## Ti4Ta2Zn3C3 (space group C2/c)
DFT (r2SCAN) results
plasma frequency: 3.06 eV
rms band velocity at the Fermi level: 3.41 ×10⁵ m/s
interconnect figure of merit ρλ: 18.8 ×10⁻¹⁶ Ω m²
lowest free-carrier plasma energy: 1.97 eV
maximum Drude plasma frequency: 3.49 eV
resistivity–mean free path product along the best axis: 14.8 ×10⁻¹⁶ Ω m²

## SrMg<sub>2</sub>Sb<sub>0.476</sub>As<sub>1.524</sub> (space group P-3m1), random-alloy phase
r2SCAN+rVV10 results
enthalpy of formation: -1.09 eV atom⁻¹

## monoclinic PtNbTa<sub>3</sub> (space group Cm)
DFT (LDA) results
electronic density of states near the Fermi level (within about 0.4 eV): 0.803 states/eV per atom

## monoclinic CoB<sub>2</sub>O<sub>4</sub> (cobalt metaborate) (space group C2/c)
MS-B86bl results
remark: not the ground state
maximum local spin moment: 2.661 μB

## N-niobium(V) oxide
DFT (r2SCAN) results
r2SCAN E<sub>g</sub> w/o SOC: 2.14 eV
expt.: Nb2O5 (phase not stated): band gap 3.48 eV

## orthorhombic Al<sub>2</sub>Nb (space group Cmmm)
DFT (r2SCAN) results
enthalpy of formation: -0.40 eV atom⁻¹

## SrCdH2O2F2 (space group Pm), on the lattice of CaCdH2O2F2
mTASK results
calculated band gap: 6.10 eV

## Mg2Ni6N (space group Fm-3m)
DFT (r2SCAN) results
unscreened free-carrier plasma energy ħω_p: 2.50 eV
energy of the lowest-lying plasmon: 13.46 eV
plasmonic FOM (−Re ε/Im ε) at 633 nm: 0.18
α<sub>s</sub> (opaque sample): 43 %
daylight transmittance of a 10 nm film: 37 %
⟨ε<sub>2</sub>^inter⟩ (800–2500 nm): 50

## rhombohedral SnSrNa<sub>2</sub>S<sub>4</sub> (space group R3c)
DFT (r2SCAN) results
E above hull: 19 meV atom⁻¹
cohesive energy of the solid: 3.75 eV atom⁻¹
ρ: 3.21 g/cm^3
E<sub>form</sub> (SOC): -1.371 eV atom⁻¹
expt.: density 3.248 g/cm³ (trigonal, calculated from X-ray cell)

## FeVO4 (space group Pc)
r2SCAN+U results
enthalpy of formation: -2.00 eV atom⁻¹
expt.: FeVO4 (P-1): formation enthalpy -277.72 kcal/mol (298 K)

## sillenite bismuth silicon oxide, (110) face, terminated by Bi over 3 O, from the bulk band edges
DFT (r2SCAN) results
valence band maximum below the vacuum level: 5.65 eV

## triclinic OsCa<sub>4</sub>N<sub>4</sub> (space group P-1)
DFT (r2SCAN) results
V/N: 15.2 Å³ per atom

## Fe2P-type Mn2P (space group P-62m), (11-21) surface, ending in MnP over Mn
DFT (r2SCAN) results
electron work function: 4.17 eV

## orthorhombic ZrGeTeSe<sub>3</sub> (space group Cmc2<sub>1</sub>)
r2SCAN+rVV10 results
n(Zr 4d) per atom summed over filled states: 2.9
occupied Zr 4d band centre relative to the VBM: -2.84 eV
n(Ge 4s) per atom summed over filled states: 1.6
occupied Ge 4s band centre relative to the VBM: -8.08 eV
n(Ge 4p) per atom summed over filled states: 2.2
n(Te 5s) per atom summed over filled states: 1.9

## monoclinic LuNbO<sub>4</sub> (lutetium niobate) (space group C2/m)
hybrid DFT (HSE06) results
calculated band gap: 4.90 eV

## rhombohedral TlRbO<sub>2</sub> (space group R-3m)
hybrid DFT (HSE06) results
ion-clamped dielectric constant: 4.37
refraction index: 2.09
optical birefringence: 0.306
sub-gap reflectivity R: 0.124
high-frequency polarizability α<sub>∞</sub>: 8.50 Å³ per formula unit

## tetragonal In<sub>4</sub>IrSc<sub>5</sub> (space group P4/mmm)
DFT (r2SCAN) results
enthalpy of formation: -0.67 eV atom⁻¹

## orthorhombic W<sub>2</sub>Ti<sub>3</sub>O<sub>12</sub> (space group Pbcn)
hybrid DFT (HSE06) results
calculated E<sub>g</sub> (direct): 3.85 eV
calculated E<sub>g</sub>^SOC: 3.72 eV
calculated smallest direct gap including spin–orbit coupling (SOC): 3.84 eV

## orthorhombic PdBaP<sub>2</sub> (space group Amm2)
r2SCAN+rVV10 results
unscreened free-carrier plasma energy ħω_p: 3.35 eV
smallest eigenvalue of the unscreened plasma frequency tensor: 1.76 eV
energy of the lowest-lying plasmon: 1.18 eV
optical transparency window width ΔE above the plasmon: 0.00 eV
α<sub>s</sub> (opaque sample): 64 %
daylight transmittance of a 10 nm film: 43 %

## SnGe2Si (space group I-42d)
DFT (r2SCAN) results
calculated E<sub>g</sub> (direct): 0.78 eV
calculated E<sub>g</sub>^SOC: 0.59 eV

## monoclinic Pb<sub>2</sub>InTaO<sub>6</sub> (lead indium tantalate) (space group C2/m)
DFT (r2SCAN) results
enthalpy of formation: -2.07 eV atom⁻¹

## defect chalcopyrite zinc aluminum telluride
GW (G0W0 from r2SCAN) results
calculated E<sub>g</sub> (direct): 3.03 eV
Z<sub>VBM</sub>: 0.78
Z<sub>CBM</sub>: 0.80
calculated E<sub>g</sub>^SOC: 2.68 eV
calculated smallest direct gap including spin–orbit coupling (SOC): 2.77 eV

## Ba3Gd2O7 (space group I4/mmm), (001) surface, ending in O over Ba
DFT (r2SCAN) results
outward displacement of the outermost O atoms relative to the slab centre: -0.03 Å

## hexagonal TlPdLa (space group P-62m)
DFT (r2SCAN) results
11 component of the elastic stiffness tensor in Voigt notation: 108 GPa
12 component of the elastic stiffness tensor in Voigt notation: 63.5 GPa
13 component of the elastic stiffness tensor in Voigt notation: 67.8 GPa
33 component of the elastic stiffness tensor in Voigt notation: 98.1 GPa
44 component of the elastic stiffness tensor in Voigt notation: 35.7 GPa

## orthorhombic VPN<sub>3</sub> (space group Amm2)
DFT (r2SCAN) results
ratio of bulk modulus to shear modulus: 2.48
P-wave velocity V<sub>P</sub>: 9.61 km s⁻¹
v<sub>t</sub>: 4.92 km s⁻¹
Debye velocity: 5.51 km s⁻¹
Debye temperature (Θ<sub>D</sub>): 711 K
amorphous limit of the lattice thermal conductivity: 2.0 W/mK

## orthorhombic LaSb<sub>3</sub>O<sub>9</sub> (space group Cmcm), (110) face, terminated by half a plane of O over half a plane of Sb, half a plane of O and 2 O, from the bulk band edges
DFT (r2SCAN) results
conduction band minimum below the vacuum level: 5.13 eV

## trigonal NiTiCl<sub>6</sub> (space group P-31m)
hybrid DFT (HSE06) results
calculated band gap: 3.21 eV

## hexagonal GaZr<sub>4</sub>N<sub>3</sub> (space group P6<sub>3</sub>/mmc), neutral vacant Ga site, 48-atom supercell
hybrid DFT (HSE06) results
electronic density of states near the Fermi level (within about 0.4 eV): 0.267 states/eV per atom

## triclinic PtLaO<sub>4</sub> (space group P-1)
DFT (PBEsol) results
lowest optical phonon frequency at Γ (imaginary shown as negative): 37.93 cm^-1

## Nb4Pd3Se12 (space group C2/m)
r2SCAN+rVV10 results
calculated band gap: 0.00 eV

## hexagonal Co<sub>3</sub>YGeB (space group P6/mmm)
DFT (r2SCAN) results
G-modulus: 109 GPa
modulus of elasticity: 272 GPa
Poisson's coefficient ν: 0.25
ρ: 7.77 g/cm^3
B: 181 GPa

## orthorhombic Al<sub>4</sub>NiLa<sub>3</sub> (space group Pmmn)
DFT (r2SCAN) results
La 5d partial density of states at the Fermi level per eV per La atom: 0.85
La 4f partial density of states at the Fermi level per eV per La atom: 0.087
Ni 3d partial density of states at the Fermi level per eV per Ni atom: 0.41
Al 3p partial density of states at the Fermi level per eV per Al atom: 0.35